MoCu3 [P63/mmc], on the lattice of MoCo3
functional: r²SCAN
average nearest-neighbor distance: 2.479 angstrom
mean distance between the copper site and the 12 closest atoms: 2.520 angstrom

La2GeI2 [R-3m, No. 166], isolated sheet, 2-layer-thick film
functional: HSE06+D3
average nearest-neighbor distance: 3.165 angstrom
thickness t measured between outermost atomic centres: 18.44 angstrom
mean interlayer spacing ⟨d⟩: 11.00 angstrom

KGeTe3 [P-1], (001) surface, 19.6 Å film
functional: HSE06
average nearest-neighbor distance: 2.802 angstrom
height difference between the highest and lowest nuclei in the film: 17.68 angstrom
shortest interatomic distance: 2.533 angstrom

BaSc2Te4 [Cccm], on the lattice of BaIn2Te4
functional: HSE06
average nearest-neighbor distance: 2.899 angstrom
mean distance between the scandium site and the 4 closest atoms: 2.790 angstrom

ScAlO3 perovskite(100) slab [Pnma, No. 62], film thickness 5.2 Å
functional: HSE06
average nearest-neighbor distance: 1.857 angstrom
height difference between the highest and lowest nuclei in the film: 4.374 angstrom
shortest interatomic distance: 1.804 angstrom

BaCaZnP2 [Cmc21], (100) surface, 8.3 Å film
functional: HSE06
average nearest-neighbor distance: 2.598 angstrom
height difference between the highest and lowest nuclei in the film: 6.505 angstrom
shortest interatomic distance: 2.327 angstrom

cadmium sulfide CdS [R3m, No. 160], (0001)-plane biaxial strain: +2.25%, cell clamped out of plane
functional: HSE06
average nearest-neighbor distance: 2.583 angstrom
smallest first-neighbour distance of sulfur: 2.583 angstrom
longest S bond length in the first coordination shell: 2.591 angstrom

CrRh3 [Pm-3m], +3.6% uniaxial strain along [111], other dimensions held
functional: r²SCAN
average nearest-neighbor distance: 2.680 angstrom
smallest first-neighbour distance of chromium: 2.680 angstrom
longest Cr bond length in the first coordination shell: 2.745 angstrom

Mg2Zn2SSe3 [R3m, No. 160], with the lattice vectors of Cd2Zn2SSe3
functional: r²SCAN
average nearest-neighbor distance: 2.510 angstrom
mean distance between the magnesium site and the 4 closest atoms: 2.565 angstrom

ZrPdCuTl [F-43m], on the lattice of ZrPdAuTl
functional: r²SCAN
average nearest-neighbor distance: 2.914 angstrom
mean distance between the copper site and the 8 closest atoms: 2.914 angstrom

Ti-Ir-Rh-Al compound TiIr2RhAl4 [R-3m, No. 166], (11-20) facet, film thickness 6.4 Å
functional: r²SCAN
remark: not the ground state
average nearest-neighbor distance: 2.531 angstrom
height difference between the highest and lowest nuclei in the film: 4.720 angstrom
shortest interatomic distance: 2.432 angstrom

C18H12Br4 [P-1, No. 2], (001)-plane biaxial strain: +2.4%, cell clamped out of plane
functional: HSE06+D3
average nearest-neighbor distance: 1.233 angstrom
smallest first-neighbour distance of hydrogen: 1.081 angstrom
longest H bond length in the first coordination shell: 1.088 angstrom

yttrium gallium nitride YGaN2 [C2/m, No. 12], with the lattice vectors of YInN2
functional: r²SCAN
average nearest-neighbor distance: 2.231 angstrom
mean distance between the gallium site and the 6 closest atoms: 2.346 angstrom

SrCaPI [R3m, No. 160], with the lattice vectors of SrCaAsI
functional: r²SCAN
average nearest-neighbor distance: 3.094 angstrom
mean distance between the phosphorus site and the 6 closest atoms: 2.980 angstrom

HfZrAg [I4mm], (110) surface, 4.5 Å film
functional: r²SCAN
average nearest-neighbor distance: 2.810 angstrom
height difference between the highest and lowest nuclei in the film: 2.101 angstrom
shortest interatomic distance: 2.787 angstrom

Al2B4As3PSb2 [Cm], +3% uniaxial strain along [010], other dimensions held
functional: HSE06
average nearest-neighbor distance: 2.178 angstrom
smallest first-neighbour distance of antimony: 2.255 angstrom
longest Sb bond length in the first coordination shell: 2.296 angstrom

nickel germanide Ni5Ge [Cmme, No. 67], (110) facet, film thickness 6.0 Å
functional: r²SCAN
average nearest-neighbor distance: 2.438 angstrom
height difference between the highest and lowest nuclei in the film: 4.218 angstrom
shortest interatomic distance: 2.425 angstrom

tin lead arsenide Sn5PbAs6 [Cm, No. 8], with the lattice vectors of Sn5GeAs6
functional: r²SCAN+D3(BJ)
average nearest-neighbor distance: 2.639 angstrom
mean distance between the lead site and the 4 closest atoms: 2.756 angstrom

Si2Se3 [R-3m, No. 166], with the lattice vectors of Ge2Se3
functional: r²SCAN+rVV10
average nearest-neighbor distance: 2.549 angstrom
mean distance between the silicon site and the 6 closest atoms: 2.595 angstrom

V-Mo-Cr compound V2MoCr [P4/mmm, No. 123], (110) facet, film thickness 4.2 Å
functional: r²SCAN
average nearest-neighbor distance: 2.348 angstrom
height difference between the highest and lowest nuclei in the film: 2.132 angstrom
shortest interatomic distance: 2.291 angstrom

fluorite CdF2 [Fm-3m], -2.25% uniaxial strain along [111], other dimensions held
functional: r²SCAN
average nearest-neighbor distance: 2.298 angstrom
smallest first-neighbour distance of cadmium: 2.298 angstrom
longest Cd bond length in the first coordination shell: 2.330 angstrom

Li-Ba-Bi compound Li4BaBi2 [R-3m, No. 166], (10-11) facet, film thickness 12.4 Å
functional: HSE06
average nearest-neighbor distance: 2.918 angstrom
height difference between the highest and lowest nuclei in the film: 12.40 angstrom
shortest interatomic distance: 2.767 angstrom

Co-Cu-Al compound CoCu3Al5 [I-4m2, No. 119], (100) facet, film thickness 6.0 Å
functional: PBEsol
average nearest-neighbor distance: 2.399 angstrom
height difference between the highest and lowest nuclei in the film: 5.097 angstrom
shortest interatomic distance: 2.216 angstrom

HfZr2C3 [P3m1], +1.6% biaxial strain in the (0001) plane, other dimensions held
functional: HSE06
average nearest-neighbor distance: 2.204 angstrom
smallest first-neighbour distance of carbon: 2.191 angstrom
longest C bond length in the first coordination shell: 2.220 angstrom

Ta-Nb-W-Co compound TaNb5W4Co2 [I4mm, No. 107], with the lattice vectors of TaNb5W4Mo2
functional: r²SCAN
average nearest-neighbor distance: 2.780 angstrom
mean distance between the cobalt site and the 8 closest atoms: 2.758 angstrom

lead cadmium tin selenide PbCdSn2Se4 [P2/m, No. 10], (001)-plane biaxial strain: +1.6%, cell clamped out of plane
functional: r²SCAN
average nearest-neighbor distance: 2.991 angstrom
smallest first-neighbour distance of cadmium: 2.957 angstrom
longest Cd bond length in the first coordination shell: 2.958 angstrom

indium gallium aluminum nitride In4GaAlN6 [P3, No. 143], [11-20]–[1-100] shear strain: +4.5%
functional: r²SCAN
average nearest-neighbor distance: 2.006 angstrom
smallest first-neighbour distance of aluminum: 1.873 angstrom
longest Al bond length in the first coordination shell: 1.950 angstrom

GaBSi4As2 [I-4, No. 82], with the lattice vectors of GaBSi4P2
functional: r²SCAN
average nearest-neighbor distance: 2.125 angstrom
mean distance between the arsenic site and the 4 closest atoms: 2.366 angstrom

Mn-Au-Pd compound Mn2Au4Pd3 [C2/m, No. 12], with the lattice vectors of Mn2Au4Cu3
functional: r²SCAN
average nearest-neighbor distance: 2.730 angstrom
mean distance between the palladium site and the 12 closest atoms: 2.766 angstrom

zirconium cobalt germanide ZrCoGe [Pnma, No. 62], (010) facet, film thickness 5.8 Å
functional: r²SCAN
average nearest-neighbor distance: 2.479 angstrom
height difference between the highest and lowest nuclei in the film: 4.270 angstrom
shortest interatomic distance: 2.355 angstrom

LiH4PCO3 [P21/c, No. 14], +2.4% strain along [010], no Poisson relaxation
functional: r²SCAN+D3(BJ)
average nearest-neighbor distance: 1.279 angstrom
smallest first-neighbour distance of hydrogen: 0.993 angstrom
longest H bond length in the first coordination shell: 1.090 angstrom

Sr4SbTe2Cl [I4/mmm, No. 139], (100)-plane biaxial strain: +2.4%, cell clamped out of plane
functional: r²SCAN
average nearest-neighbor distance: 3.284 angstrom
smallest first-neighbour distance of strontium: 3.254 angstrom
longest Sr bond length in the first coordination shell: 3.591 angstrom